[r²SCAN] Ba₃SrGa (#12): formation energy = -0.17 eV atom⁻¹